First-principles data

Calculations on NbFeAl2 [P4/mmm] with r²SCAN+SOC yield a Nb orbital magnetic moment (spin quantization axis along c) of -0.005 μB and a m<sub>L</sub>(Nb) with spins along the a direction of -0.003 μB.
With r²SCAN+SOC, we obtain for RbCr<sub>3</sub>Se<sub>3</sub> (rubidium chromium selenide) [P6<sub>3</sub>/m, #176] a m<sub>L</sub>(Se) with spins along the a direction of -0.001 μB.
With r²SCAN+SOC, we obtain for NbVC2 [R-3m] a m<sub>L</sub>(V) with spins along the a direction of -0.004 μB.
With r²SCAN+SOC, we obtain for PdV4Te8 [R-3m] a Pd orbital magnetic moment (spin quantization axis along c) of 0.050 μB.
Calculations on TiVGeN [P-3m1] with r²SCAN+SOC yield a V orbital magnetic moment (spin quantization axis along c) of -0.011 μB and a m<sub>L</sub>(V) with spins along the a direction of -0.010 μB.
Calculations on intermetallic MnNiPtAl [I-4m2, #119] with r²SCAN+SOC yield a m<sub>L</sub>(Pt) with spins along the a direction of 0.032 μB.
With r²SCAN+SOC, we obtain for intermetallic HfTiFe [Imma, #74] a Fe orbital moment for magnetization along the b axis of 0.042 μB.
Calculations on Zr2CoCuZn [P21/m] with r²SCAN+SOC yield a Co orbital moment for magnetization along the b axis of 0.041 μB.
With r²SCAN+SOC, we obtain for FeCrO<sub>2</sub>F<sub>2</sub> [Pmm2, #25] a m<sub>L</sub>(Cr) with spins along the a direction of -0.024 μB.
With r²SCAN+SOC, we obtain for Fe2CoInN [P4/mmm] a Co orbital magnetic moment (spin quantization axis along c) of 0.068 μB, an In orbital magnetic moment (spin quantization axis along c) of -0.002 μB and a N orbital magnetic moment (spin quantization axis along c) of 0.003 μB.
Calculations on V3NiP4 [Pm] with r²SCAN+SOC yield a Ni orbital moment for magnetization along the b axis of 0.002 μB.
Calculations on Hf<sub>3</sub>Fe<sub>4</sub>P<sub>4</sub> (hafnium iron phosphide) [Immm, #71] with r²SCAN+SOC yield a Fe orbital magnetic moment (spin quantization axis along c) of 0.061 μB.